Mo₂ZrS₃Te₃ (P3m1) by r2SCAN+rVV10 → unit cell volume 207.9 Å³, number of formula units Z 1
Si₃C (R3m) by GFN1-xTB (tight binding) → unit cell volume (hexagonal axes, 12 atoms) 195.2 Å³
Sr₂NbSnO₆ (P4/mmm) by MACE-MPA-0 (machine-learned potential) → volume of the unit cell 138.5 Å³, number of formula units Z 1
Ni2CuBe3 (P6/mmm) by DFT (r2SCAN) → unit-cell volume 58.98 Å³, number of atoms in the cell 6
K₂WCl₆ (I4/mmm) by r2SCAN+U+rVV10 → cell volume V (Z = 2) 468.5 Å³, volume per atom 26.03 Å³
Th₅C₂As₄ (I4/m) by DFT (r2SCAN) → cell volume V 531.5 Å³, number of atoms in the cell 22
MgPtCuZn (F-43m) by DFT (r2SCAN) → conventional cell volume 228.2 Å³, number of atoms in the cell 16, volume per atom 14.26 Å³
TaNb₂BiO₁₀ (Amm2) by DFT (PBE) → volume of the conventional unit cell (Z = 2) 506.8 Å³, volume per atom 18.10 Å³
β-NaFeO2-type MgSiN₂ by DFT (r2SCAN) → unit cell volume (16 atoms) 169.6 Å³
Si3Sn (P3m1) by GFN1-xTB (tight binding) → volume of the conventional unit cell 96.49 Å³, number of formula units Z 1
AuIn2 (Fm-3m) by r2SCAN0 → unit-cell volume (12 atoms) 275.9 Å³, volume per atom 22.99 Å³
PbSb2O6-type MnSb₂O₆ by r2SCAN+U → unit cell volume (Z = 1) 110.0 Å³